Q: What does r²SCAN+U+rVV10 give for MnMoTeO6 (P21212)?
A: The electron effective mass m* (in-plane) is 1.1 m_0, the electron density-of-states effective mass is 2.2 m_0, the NC (300 K) is 8e+19 cm^-3, the energy offset of the next same-spin conduction band is 0.02 eV, the hole effective mass mh* is 6.5 m_0 and the effective mass of holes within the layers is 4.8 m_0.

Task: estimate the r²SCAN+rVV10 result for C8H24FeN2Se10Sn4 (I-4).
Answer: effective DOS Nv (T = 300 K) 1.2e+20 cm^-3, energy offset ΔE to the next same-spin valence band 1.43 eV and magnitude of the VBM offset between spin channels 0.64 eV

Task: estimate the PBEsol+SOC result for TiCrSe2 (P-31m, No. 162) (remark: doubtful).
Answer: net spin moment 0.56 Bohr magnetons per atom

Q: What does r²SCAN give for YSc2Fe9 (R-3m)?
A: The bulk modulus is 116 GPa.

Q: What does SCAN+rVV10 give for a neutral Rh vacancy (site 1 of 3) in La2Rh4AgAs3 (P-4m2) (30-atom cell, from the pure elements) (remark: doubtful: it includes the strain energy of another functional's geometry)?
A: The defect formation energy is 1.60 eV.

Task: estimate the r²SCAN result for Pt10In3Sn3 (R3m, No. 160).
Answer: net spin moment 0.00 Bohr magnetons per atom

Q: What does HSE06+SOC give for mobile electrons in Ba2V2O7 (P-1, No. 2) (remark: The electrons are so heavy that they may hop rather than move in bands, which the calculation assumes)?
A: The Seebeck coefficient (1e+18 cm⁻³ doping, 900 K) is -851 μV K⁻¹, the Seebeck coefficient (1e+19 cm⁻³ doping, 900 K) is -652 μV K⁻¹, the Seebeck coefficient (1e+20 cm⁻³ doping, 900 K) is -454 μV K⁻¹ and the Seebeck coefficient (1e+21 cm⁻³ doping, 900 K) is -258 μV K⁻¹.

Task: estimate the r²SCAN result for Hf2Pt9Cu (P4/mmm, No. 123) (remark: metallic, and in good metals electrons carry most of the heat).
Answer: bulk/shear modulus ratio 2.68, longitudinal acoustic velocity 4.35 km s⁻¹, transverse speed of sound 2.17 km s⁻¹, Debye velocity 2.43 km s⁻¹, Debye temperature TD 290 K and glass limit of κ_lat 0.78 W/(m·K)